Simulation summary

* Ti2FeRu (space group No. 225): DFT (r2SCAN) cell volume 217.8 Å³, number of formula units Z 4
* BeO (space group I4/m): PET-MAD-S 1.6+D3(BJ) (machine-learned potential) cell volume 125.7 Å³, number of formula units Z 8
* MgCr2Pd9 (space group No. 139): DFT (PBEsol) (remark: not the ground state) cell volume (48 atoms) 687.9 Å³, volume per atom 14.33 Å³
* TiPdNi2Si8 (space group No. 65): PET-OMat-S (machine-learned potential) cell volume 356.4 Å³, number of atoms in the cell 24
* Ta2NbB4 (space group Immm): DFT (r2SCAN) cell volume (14 atoms) 145.0 Å³, volume per atom 10.36 Å³
* YScInN3 (space group No. 107): PET-OMAD-S (machine-learned potential) cell volume 152.8 Å³, number of formula units Z 2
* Au3Cd (space group No. 139): BEEF-vdW cell volume 154.0 Å³, number of formula units Z 2, volume per atom 19.25 Å³
* YSc3GaN5 (space group No. 44): SevenNet-l3i5 (machine-learned potential) cell volume 239.0 Å³, number of formula units Z 2